DFT results

With r²SCAN0, we obtain for rocksalt strontium selenide a volume of the unit cell (8 atoms) of 245.2 Å³ and a volume per atom of 30.65 Å³.
With DFT (PBEsol), we obtain for Co5 Nb1 Sc4 (space group #123) a volume of the unit cell of 145.5 Å³ and a number of atoms in the cell of 10.
Calculations on CsScS2 (space group P63/mmc) with DFT-LDA yield a volume of the unit cell of 192.4 Å³ and a number of formula units Z of 2.
With DFT (PBEsol), we obtain for PuO2 (plutonium(IV) oxide) (space group #141) a volume of the unit cell (12 atoms) of 198.9 Å³.
With DFT (PBEsol), we obtain for La4 P1 Sn1 Te2 (space group #10) a volume of the unit cell of 252.9 Å³ and a number of formula units Z of 1.
With r²SCAN+rVV10, we obtain for As1 Se3 Ti3 (space group #176) a volume of the unit cell (Z = 2) of 301.0 Å³.
With r²SCAN+rVV10, we obtain for Br6 Cr2 Cs1 Rb1 (space group #123) a volume of the unit cell of 290.7 Å³, a number of formula units Z of 1 and a volume per atom of 29.07 Å³.
Calculations on Al3 Ga1 Pd2 Sc3 (space group #174) with vdW-DF-C09 yield a volume of the unit cell (Z = 1) of 157.7 Å³.